Simulation summary

formula, space group, system, functional, remark, result
Ag₂HgSiTe₃Se, Cm, -, r²SCAN+SOC, "The undoped crystal's own electrons and holes change the coefficient by 10 μV/K or more up to 10¹⁸ per cm³ at 600 K and up to 10¹⁹ at 900 K, and the second set's often at heavier doping and lower temperature too. Those values, of which some even have their sign reversed, hang on the gap, and on giving electrons and holes the same relaxation time. r2SCAN usually makes a gap too narrow. HSE06 gives these bands a gap of 0.83 eV", "relaxation-time-normalized conductivity at 300 K (undoped, third-highest principal value) 0.00011 ×10¹⁸ per Ω m s; relaxation-time-normalized conductivity at 600 K (undoped, third-highest principal value) 0.028 ×10¹⁸ per Ω m s; relaxation-time-normalized conductivity at 900 K (undoped, third-highest principal value) 0.24 ×10¹⁸ per Ω m s"
Li₈CdGa₂, R-3m, -, r2SCAN, -, Re εr at 633 nm wavelength -13; ε2 at 633 nm 4.0
Sr₂Mg₂Sb₃, C2/m, 600 K, r²SCAN+rVV10, -, median mean free path of heat-carrying phonons 12 nm; median group speed of heat-conducting phonon modes 2.0 km s⁻¹; median lifetime of the phonons responsible for heat conduction 5.7 ps
Zn2GaPN4, I-4, at 600 K, r2SCAN, -, median mean free path of heat-carrying phonons 110 nm; median group speed of heat-conducting phonon modes 4.2 km s⁻¹; median lifetime of the phonons responsible for heat conduction 24 ps
Au2Ag3, R-3m, -, EAM (force field), -, frequency of the lowest Γ-point optical mode (negative values denote imaginary frequencies) 32.22 cm-1
ScMg₂Zr₂, I4/mmm, -, r2SCAN, -, maximum ρλ over the transport axes 85.5 ×10⁻¹⁶ Ω m²
BiMg₂Sc₃S₈, R-3m, "start: r²SCAN, carriers: holes", "G0W0 from r²SCAN, with spin-orbit coupling where it matters, averaged at 300 K, over all directions", -, average effective mass of holes in one-shot GW 0.89 mₑ
YIn₃S₆, P2₁/m, -, HSE06+D3, -, computed Eg 2.29 eV
Au₂SO₃, P2₁/c, -, PBEsol, -, cell volume per atom 16.5 Å³ per atom
RbSnSeS₂, P-1, -, HSE06, -, computed direct band gap 2.42 eV; bandgap calculated with spin–orbit coupling (SOC) 2.17 eV; computed smallest same-k valence-to-conduction gap with SOC 2.41 eV
Ti3Ag2Ge3, P4/mmm, -, r2SCAN, -, ρ 7.04 g/cm³; signed distance to the hull of all other phases (positive above) 335 meV atom⁻¹; cohesive energy Ec 4.09 eV/atom; density of states at the Fermi level 0.61 per eV per atom
ScVFe₂, P4/mmm, -, r²SCAN+SOC, -, V orbital magnetic moment (spin quantization axis along c) -0.023 Bohr magnetons; V orbital moment for magnetization along the a axis -0.027 Bohr magnetons
Cs₃PaPu₃Se₈, R-3m, -, r²SCAN+rVV10, -, magnetic moment per atom 1.07 μB per atom
CaBeB₁₄, Imma, -, r2SCAN, -, per-atom electron population of the occupied B(2p) states 2.4; centroid of the occupied B 2p PDOS (E_VBM = 0) -4.91 eV
Si₀.₅₂Al₀.₄₈O₁.₃₇N₀.₂₆ glass, -, -, r2SCAN, a learned potential made the glass, per-atom formation energy -2.654 eV/atom
Ta₄WRu₃, I4/mmm, "neutral missing tungsten atom, periodic cell with 32 atoms", r2SCAN, -, average nearest-neighbor outward relaxation at the defect site -0.066 Å; maximum host-atom displacement Δr_max 0.072 Å
InGaNSb (100) surface, Pmn2₁, 11.5-Å-thick slab, GAM, -, surface ionization energy 4.49 eV
β-Cs₂I₄O₁₁, -, "oxygen self-interstitial, in equilibrium with the host's decomposition products", r²SCAN with HSE06 band edges, -, formation energy in the +2 charge state with the Fermi level at the valence band maximum -1.58 eV; formation energy in the +1 charge state with the Fermi level at the valence band maximum -0.20 eV; formation energy in the -1 charge state with the Fermi level at the valence band maximum 3.91 eV; formation energy in the -2 charge state with the Fermi level at the valence band maximum 4.89 eV
P63/mmc Ru(0001) on R3m KNO3(11-20), -, -, r²SCAN+rVV10, -, minimum atom–atom distance between film and substrate 2.15 Å; interface dipole potential 2.00 eV
Zr₂PdNiZn₂In₂, P-4m2, -, HSE06, -, frequency of the lowest Γ-point optical mode (negative values denote imaginary frequencies) 53.40 cm-1
Mg₃Ag₄Ga, I4/mmm, -, r2SCAN, -, DOS at the Fermi level 0.20 per eV per atom
Sc₂Rh₃Ir₃, Pmmm, -, r2SCAN, -, Sc-site Vzz -0.59 ×10²¹ V/m²; quadrupole asymmetry parameter for scandium 0.93; size of the Sc NMR quadrupolar coupling CQ 3.14 MHz; highest Sc NQR frequency 0.611 MHz
CrGeNbO₆, P4₂nm, -, r²SCAN+SOC, -, magnetocrystalline anisotropy K -0.11 MJ/m³; magnetic anisotropy ΔE -0.066 meV per magnetic atom
MgV₄Sb₂(PO₄)₆, C2, -, r²SCAN+U, -, energy above the convex hull 119 meV atom⁻¹; ρ 3.58 g/cm³; DFT+SOC formation energy -2.353 eV/atom